Calculated properties

TeO2 (Pmc21) by r2SCAN with spin–orbit coupling -> spin-orbit-induced spin splitting in the valence band 13 meV, SOC-induced conduction-band spin splitting 0.00 meV, linear spin-splitting coefficient of the conduction band 0.11 eV Å
YCu3Te3 (Pnnm) by r2SCAN with spin–orbit coupling -> spin-orbit-induced spin splitting in the valence band 0.00 meV, spin-splitting coefficient α$_{VB}$ 0.00 eV Å, SOC-induced conduction-band spin splitting 0.00 meV, linear spin-splitting coefficient of the conduction band 0.00 eV Å
TaSbF10 (P-1) by r2SCAN with spin–orbit coupling -> spin-orbit-induced spin splitting in the valence band 0.00 meV, spin-splitting coefficient α$_{VB}$ 0.00 eV Å, SOC-induced conduction-band spin splitting 0.00 meV, linear spin-splitting coefficient of the conduction band 0.00 eV Å
Tl$_3$Br$_2$Cl (Immm) by r2SCAN with spin–orbit coupling -> spin-orbit-induced spin splitting in the valence band 0.00 meV, spin-splitting coefficient α$_{VB}$ 0.00 eV Å, SOC-induced conduction-band spin splitting 0.00 meV, linear spin-splitting coefficient of the conduction band 0.00 eV Å
SnRb$_4$SiSe$_6$ (P1) by r2SCAN with spin–orbit coupling -> spin-orbit-induced spin splitting in the valence band 51 meV, SOC-induced conduction-band spin splitting 0.00 meV
strontium indium iodide (SrIn$_2$I$_4$) (C2/m) by r2SCAN with spin–orbit coupling -> spin-orbit-induced spin splitting in the valence band 0.00 meV, spin-splitting coefficient α$_{VB}$ 0.00 eV Å, SOC-induced conduction-band spin splitting 0.00 meV, linear spin-splitting coefficient of the conduction band 0.00 eV Å
Ga$_3$Ba$_2$Te$_6$O$_{16}$F$_5$ (P4/mbm) by r2SCAN with spin–orbit coupling -> spin-orbit-induced spin splitting in the valence band 0.00 meV, spin-splitting coefficient α$_{VB}$ 0.00 eV Å, SOC-induced conduction-band spin splitting 0.00 meV, linear spin-splitting coefficient of the conduction band 0.00 eV Å
AgTeO$_2$F (P2$_1$/m) by r2SCAN with spin–orbit coupling -> spin-orbit-induced spin splitting in the valence band 0.00 meV, spin-splitting coefficient α$_{VB}$ 0.00 eV Å, SOC-induced conduction-band spin splitting 0.00 meV, linear spin-splitting coefficient of the conduction band 0.00 eV Å
strontium silver selenide (SrAg$_2$Se$_2$) (I4/mmm) by r2SCAN with spin–orbit coupling -> spin-orbit-induced spin splitting in the valence band 0.00 meV, spin-splitting coefficient α$_{VB}$ 0.00 eV Å, SOC-induced conduction-band spin splitting 0.00 meV, linear spin-splitting coefficient of the conduction band 0.00 eV Å
Ag2Al2TeSe3 (C2) by r2SCAN with spin–orbit coupling -> spin-orbit-induced spin splitting in the valence band 33 meV, spin-splitting coefficient α$_{VB}$ 0.39 eV Å, SOC-induced conduction-band spin splitting 0.00 meV, linear spin-splitting coefficient of the conduction band 0.08 eV Å
lithium vanadium oxide (Li$_3$VO$_4$) (Pmn2$_1$) by r2SCAN with spin–orbit coupling -> spin-orbit-induced spin splitting in the valence band 0.00 meV, SOC-induced conduction-band spin splitting 0.00 meV
zirconium tin oxide (ZrSnO$_4$) (I4$_1$/a) by r2SCAN with spin–orbit coupling -> spin-orbit-induced spin splitting in the valence band 0.00 meV, spin-splitting coefficient α$_{VB}$ 0.00 eV Å, SOC-induced conduction-band spin splitting 0.00 meV, linear spin-splitting coefficient of the conduction band 0.00 eV Å
lithium aluminum oxide (LiAlO$_2$) (I4$_1$/amd) by r2SCAN with spin–orbit coupling -> spin-orbit-induced spin splitting in the valence band 0.00 meV, spin-splitting coefficient α$_{VB}$ 0.00 eV Å, SOC-induced conduction-band spin splitting 0.00 meV, linear spin-splitting coefficient of the conduction band 0.00 eV Å
CaRh2O4 (Pnma) by r2SCAN with spin–orbit coupling -> spin-orbit-induced spin splitting in the valence band 0.00 meV, spin-splitting coefficient α$_{VB}$ 0.00 eV Å, SOC-induced conduction-band spin splitting 0.00 meV, linear spin-splitting coefficient of the conduction band 0.00 eV Å
sodium yttrium scandium oxide (Na$_3$Y$_2$ScO$_6$) (C2/m) by r2SCAN with spin–orbit coupling -> spin-orbit-induced spin splitting in the valence band 0.00 meV, spin-splitting coefficient α$_{VB}$ 0.00 eV Å, SOC-induced conduction-band spin splitting 0.00 meV, linear spin-splitting coefficient of the conduction band 0.00 eV Å
KRbSiOSeS (P$\bar{1}$) by r2SCAN with spin–orbit coupling -> spin-orbit-induced spin splitting in the valence band 0.00 meV, spin-splitting coefficient α$_{VB}$ 0.00 eV Å, SOC-induced conduction-band spin splitting 0.00 meV, linear spin-splitting coefficient of the conduction band 0.00 eV Å
C$_{14}$H$_{10}$N$_2$O$_5$Zn (P2/c) by r2SCAN with spin–orbit coupling -> spin-orbit-induced spin splitting in the valence band 0.00 meV, spin-splitting coefficient α$_{VB}$ 0.00 eV Å, SOC-induced conduction-band spin splitting 0.00 meV, linear spin-splitting coefficient of the conduction band 0.00 eV Å
KH$_4$C$_2$PO$_6$ (P2$_1$) by r2SCAN with spin–orbit coupling -> spin-orbit-induced spin splitting in the valence band 0.00 meV, SOC-induced conduction-band spin splitting 0.00 meV
KLiGa2Br8 (R-3) by r2SCAN with spin–orbit coupling -> spin-orbit-induced spin splitting in the valence band 0.00 meV, spin-splitting coefficient α$_{VB}$ 0.00 eV Å, SOC-induced conduction-band spin splitting 0.00 meV, linear spin-splitting coefficient of the conduction band 0.00 eV Å
rhombohedral O12S3TiZn (R3c, no. 161) by r2SCAN with spin–orbit coupling -> spin-orbit-induced spin splitting in the valence band 5 meV, spin-splitting coefficient α$_{VB}$ 0.07 eV Å, SOC-induced conduction-band spin splitting 0.00 meV
Ag$_2$RbSbS$_4$ (I$\bar{4}$2m) by r2SCAN with spin–orbit coupling -> spin-orbit-induced spin splitting in the valence band 0.00 meV, SOC-induced conduction-band spin splitting 0.00 meV
CuCs$_5$O$_2$Se (P4/mmm) by r2SCAN with spin–orbit coupling -> spin-orbit-induced spin splitting in the valence band 0.00 meV, spin-splitting coefficient α$_{VB}$ 0.00 eV Å, SOC-induced conduction-band spin splitting 0.00 meV, linear spin-splitting coefficient of the conduction band 0.00 eV Å
GaAlS3 (Cmc21) by r2SCAN with spin–orbit coupling -> spin-orbit-induced spin splitting in the valence band 3 meV, SOC-induced conduction-band spin splitting 0.00 meV
AgSr$_2$O$_2$F (R$\bar{3}$m) by r2SCAN with spin–orbit coupling -> spin-orbit-induced spin splitting in the valence band 0.00 meV, spin-splitting coefficient α$_{VB}$ 0.00 eV Å, SOC-induced conduction-band spin splitting 0.00 meV, linear spin-splitting coefficient of the conduction band 0.00 eV Å
titanium sulfide (TiS$_2$) (I4/m) by r2SCAN with spin–orbit coupling -> spin-orbit-induced spin splitting in the valence band 0.00 meV, spin-splitting coefficient α$_{VB}$ 0.00 eV Å, SOC-induced conduction-band spin splitting 0.00 meV, linear spin-splitting coefficient of the conduction band 0.00 eV Å
Cu$_2$SiTe$_3$ (Fdd2) by r2SCAN with spin–orbit coupling -> spin-orbit-induced spin splitting in the valence band 0.00 meV, spin-splitting coefficient α$_{VB}$ 0.32 eV Å, SOC-induced conduction-band spin splitting 39 meV, linear spin-splitting coefficient of the conduction band 0.76 eV Å
C$_5$H$_6$ClNO$_5$ (P$\bar{1}$) by r2SCAN with spin–orbit coupling -> spin-orbit-induced spin splitting in the valence band 0.00 meV, spin-splitting coefficient α$_{VB}$ 0.00 eV Å, SOC-induced conduction-band spin splitting 0.00 meV, linear spin-splitting coefficient of the conduction band 0.00 eV Å
C15H15BrN4 (P21/m) by r2SCAN with spin–orbit coupling -> spin-orbit-induced spin splitting in the valence band 0.00 meV, spin-splitting coefficient α$_{VB}$ 0.00 eV Å, SOC-induced conduction-band spin splitting 0.00 meV, linear spin-splitting coefficient of the conduction band 0.00 eV Å
sodium thallium lead chloride (NaTlPb$_2$Cl$_8$) (P2/m) by r2SCAN with spin–orbit coupling -> spin-orbit-induced spin splitting in the valence band 0.00 meV, spin-splitting coefficient α$_{VB}$ 0.00 eV Å, SOC-induced conduction-band spin splitting 0.00 meV, linear spin-splitting coefficient of the conduction band 0.00 eV Å
MgHgTe2 (P3m1) by r2SCAN with spin–orbit coupling -> spin-orbit-induced spin splitting in the valence band 0.00 meV, spin-splitting coefficient α$_{VB}$ 0.07 eV Å, SOC-induced conduction-band spin splitting 47 meV, linear spin-splitting coefficient of the conduction band 0.43 eV Å
Nb$_2$CoIrSn$_2$ intermetallic (Pm) by r2SCAN with spin–orbit coupling -> spin-orbit-induced spin splitting in the valence band 0.00 meV, SOC-induced conduction-band spin splitting 0.00 meV, linear spin-splitting coefficient of the conduction band 0.06 eV Å
NbBi$_2$O$_5$F (Pca2$_1$) by r2SCAN with spin–orbit coupling -> spin-orbit-induced spin splitting in the valence band 1 meV, SOC-induced conduction-band spin splitting 11 meV, linear spin-splitting coefficient of the conduction band 0.17 eV Å